First-principles data

tetragonal LaRh2GaGe [I4mm] by r²SCAN -> absorption cross section per unit volume of a small sphere in water from 400 to 700 nm 19 μm²/μm³, absorption cross section per unit volume of a small sphere in water from 700 to 1350 nm 6.9 μm²/μm³
TiTa2Mo [P4/mmm] by r²SCAN -> absorption cross section per unit volume of a small sphere in water from 400 to 700 nm 13 μm²/μm³, absorption cross section per unit volume of a small sphere in water from 700 to 1350 nm 5.1 μm²/μm³
triclinic Ru2Rh5Pt2 [P-1] by r²SCAN -> absorption cross section per unit volume of a small sphere in water from 400 to 700 nm 6.3 μm²/μm³, absorption cross section per unit volume of a small sphere in water from 700 to 1350 nm 1.4 μm²/μm³
Mg2Ni3Si2 [Pmma] by r²SCAN -> absorption cross section per unit volume of a small sphere in water from 400 to 700 nm 21 μm²/μm³, absorption cross section per unit volume of a small sphere in water from 700 to 1350 nm 4.6 μm²/μm³
tetragonal Ba2Pd4In3Bi [P-4m2] by r²SCAN -> absorption cross section per unit volume of a small sphere in water from 400 to 700 nm 33 μm²/μm³, absorption cross section per unit volume of a small sphere in water from 700 to 1350 nm 4.0 μm²/μm³
orthorhombic YIr2Al4 [Pnma] by r²SCAN -> absorption cross section per unit volume of a small sphere in water from 400 to 700 nm 20 μm²/μm³, absorption cross section per unit volume of a small sphere in water from 700 to 1350 nm 4.7 μm²/μm³
tetragonal La2Pd3ZnSb4 [P-4m2] by r²SCAN -> absorption cross section per unit volume of a small sphere in water from 400 to 700 nm 15 μm²/μm³, absorption cross section per unit volume of a small sphere in water from 700 to 1350 nm 6.1 μm²/μm³
stannite Cu2ZnSnSe4 by r²SCAN -> absorption cross section per unit volume of a small sphere in water from 400 to 700 nm 7.7 μm²/μm³, absorption cross section per unit volume of a small sphere in water from 700 to 1350 nm 4.6 μm²/μm³
trigonal BaSrCu2As2 [P-3m1] by r²SCAN -> absorption cross section per unit volume of a small sphere in water from 400 to 700 nm 12 μm²/μm³, absorption cross section per unit volume of a small sphere in water from 700 to 1350 nm 1.1 μm²/μm³
rhombohedral Ti3Nb2Ga2 [R-3m] by r²SCAN -> absorption cross section per unit volume of a small sphere in water from 400 to 700 nm 12 μm²/μm³, absorption cross section per unit volume of a small sphere in water from 700 to 1350 nm 4.1 μm²/μm³
tetragonal Ni5ZnS [P4/mmm] by r²SCAN -> absorption cross section per unit volume of a small sphere in water from 400 to 700 nm 18 μm²/μm³, absorption cross section per unit volume of a small sphere in water from 700 to 1350 nm 3.1 μm²/μm³
SrAgBi [P63/mmc] by r2SCAN+rVV10 -> absorption cross section per unit volume of a small sphere in water from 400 to 700 nm 11 μm²/μm³, absorption cross section per unit volume of a small sphere in water from 700 to 1350 nm 1.9 μm²/μm³
tetragonal Sc5MgNi4 [P4/mmm] by r²SCAN -> absorption cross section per unit volume of a small sphere in water from 400 to 700 nm 21 μm²/μm³, absorption cross section per unit volume of a small sphere in water from 700 to 1350 nm 9.6 μm²/μm³
HfTi4Ta3N8 [R-3m] by r²SCAN -> absorption cross section per unit volume of a small sphere in water from 400 to 700 nm 45 μm²/μm³, absorption cross section per unit volume of a small sphere in water from 700 to 1350 nm 0.93 μm²/μm³
W2MoCoB3 [Cmcm] by r²SCAN -> absorption cross section per unit volume of a small sphere in water from 400 to 700 nm 12 μm²/μm³, absorption cross section per unit volume of a small sphere in water from 700 to 1350 nm 3.9 μm²/μm³
tetragonal Sc2Ni9Cu [P4/mmm] by r²SCAN -> absorption cross section per unit volume of a small sphere in water from 400 to 700 nm 14 μm²/μm³, absorption cross section per unit volume of a small sphere in water from 700 to 1350 nm 3.9 μm²/μm³